crystal & theory & remark & result \\
\hline
In0.75Al0.25Sb/In0.4375Al0.5625Sb on In0.6875Al0.3125Sb(110) & HSE06 + SOC & - & conduction band lineup (In$_{0.4375}$Al$_{0.5625}$Sb measured from In$_{0.75}$Al$_{0.25}$Sb) 0.219 eV; valence band lineup (In$_{0.75}$Al$_{0.25}$Sb measured from In$_{0.4375}$Al$_{0.5625}$Sb) 0.120 eV; computed band gap E$_{g}$ of In$_{0.75}$Al$_{0.25}$Sb 0.548 eV; computed band gap E$_{g}$ of In$_{0.4375}$Al$_{0.5625}$Sb 0.887 eV \\
Al$_{0.8125}$Ga$_{0.1875}$P/GaP grown on GaP(110) & HSE06 + SOC & - & conduction band lineup (GaP measured from Al$_{0.8125}$Ga$_{0.1875}$P) 0.495 eV; valence band lineup (Al$_{0.8125}$Ga$_{0.1875}$P measured from GaP) -0.473 eV; computed band gap E$_{g}$ of Al$_{0.8125}$Ga$_{0.1875}$P 2.195 eV; computed band gap E$_{g}$ of GaP 2.218 eV \\
In$_{0.375}$Al$_{0.625}$As$_{0.75}$P$_{0.25}$/InP grown on AlAs$_{0.625}$Sb$_{0.375}$(110) & HSE06 + SOC & - & conduction band lineup (InP measured from In$_{0.375}$Al$_{0.625}$As$_{0.75}$P$_{0.25}$) -0.399 eV; valence band lineup (In$_{0.375}$Al$_{0.625}$As$_{0.75}$P$_{0.25}$ measured from InP) 0.071 eV; computed band gap E$_{g}$ of In$_{0.375}$Al$_{0.625}$As$_{0.75}$P$_{0.25}$ 1.734 eV; computed band gap E$_{g}$ of InP 1.406 eV \\
In0.5Al0.5As0.5Sb0.5/GaSb on GaSb(001) & HSE06 + SOC & - & conduction band lineup (GaSb measured from In$_{0.5}$Al$_{0.5}$As$_{0.5}$Sb$_{0.5}$) 0.057 eV; valence band lineup (In$_{0.5}$Al$_{0.5}$As$_{0.5}$Sb$_{0.5}$ measured from GaSb) -0.501 eV; computed band gap E$_{g}$ of In$_{0.5}$Al$_{0.5}$As$_{0.5}$Sb$_{0.5}$ 1.034 eV; computed band gap E$_{g}$ of GaSb 0.589 eV \\
K$_{0.5}$Na$_{0.5}$SbO$_{3}$/NaTa$_{0.5}$Sb$_{0.5}$O$_{3}$ grown on SrTiO$_{3}$(001) & a dielectric-dependent hybrid + SOC & this method failed a lab check: barrier for electrons & conduction band lineup (NaTa$_{0.5}$Sb$_{0.5}$O$_{3}$ measured from K$_{0.5}$Na$_{0.5}$SbO$_{3}$) 2.790 eV \\
In$_{0.125}$Ga$_{0.875}$As$_{0.75}$P$_{0.25}$/GaAs grown on GaAs(001) & HSE06 + SOC & - & conduction band lineup (GaAs measured from In$_{0.125}$Ga$_{0.875}$As$_{0.75}$P$_{0.25}$) 0.005 eV; valence band lineup (In$_{0.125}$Ga$_{0.875}$As$_{0.75}$P$_{0.25}$ measured from GaAs) -0.077 eV; computed band gap E$_{g}$ of In$_{0.125}$Ga$_{0.875}$As$_{0.75}$P$_{0.25}$ 1.377 eV; computed band gap E$_{g}$ of GaAs 1.304 eV \\
SrZrO3/SrZr0.25Sn0.75O3 on SrZrO3(001) & a dielectric-dependent hybrid + SOC & this method failed a lab check: barrier for electrons & conduction band lineup (SrZr$_{0.25}$Sn$_{0.75}$O$_{3}$ measured from SrZrO$_{3}$) -0.812 eV \\